- NaLiPo in Pnma: r2SCAN+rVV10 shifted to the HSE06 gap index of refraction along a at a wavelength of 589 nm 2.82, refractive index at 589 nm for light polarized along b 2.81, nc(589 nm) 2.82
- tetragonal Zr2Pt2AlBi in I-42d: r2SCAN rigidity modulus 61.9 GPa, Young's modulus E 161 GPa, Poisson ratio 0.30, mass density 10.4 g/cc, bulk modulus 135 GPa, universal anisotropy 0.05
- MgGaAlGe in R3m: r2SCAN reflectivity at 450 nm 51 %, reflectivity at 550 nm 45 %, reflectivity at 633 nm 47 %, reflectivity at 650 nm 48 %
- tetragonal Pd9CuSn2 in P4/mmm, uniaxial [110] strain of +2%: SOGGA D(E) averaged from about 0.4 eV below to about 0.4 eV above EF 0.814 states/eV per atom
- orthorhombic erbium monosilicide (ErSi) in Cmcm: r2SCAN stiffness matrix element C11 179 GPa, stiffness matrix element C12 45.6 GPa, stiffness matrix element C13 74.1 GPa, stiffness matrix element C22 223 GPa, stiffness matrix element C23 27.5 GPa, stiffness matrix element C33 198 GPa
- Ba2MgP2 in Cmc21: r2SCAN + SOC Seebeck coefficient along a at zero doping and T = 600 K -450 μV/K, Seebeck coefficient along a at zero doping and T = 900 K -380 μV/K, Seebeck coefficient Sb of the undoped material at 600 K -405 μV/K, Seebeck coefficient Sb of the undoped material at 900 K -335 μV/K, thermopower S (undoped, c direction, 600 K) -377 μV/K, thermopower S (undoped, c direction, 900 K) -344 μV/K
- orthorhombic Zr3AuS in Cmcm: r2SCAN reflectivity at 450 nm 49 %, reflectivity at 550 nm 53 %, reflectivity at 633 nm 56 %, reflectivity at 650 nm 57 %
- Sr2La2CoFeO8 in Pm: r2SCAN+U maximum spin moment within an atomic sphere 3.79 μB
- Ba2CdO2Br2 in C2/m: r2SCAN+rVV10 electron band mass 0.43 m₀
- rhombohedral La3Cu2Ga7 in R-3m: r2SCAN rigidity modulus 49.4 GPa, Young's modulus E 123 GPa, Poisson ratio 0.25, mass density 7.34 g/cc, bulk modulus 81.5 GPa, universal anisotropy 0.29
- YbRu in Pm-3m: r2SCAN total DOS at the Fermi energy calculated with SOC 1.64 per eV per atom
- RbBiZnTe3 in Cmcm: HSE06+D3 calculated minimum direct band gap 1.13 eV, calculated band gap including spin-orbit coupling 0.40 eV, mass density 6.36 g/cc, energy relative to competing phases 3 meV/atom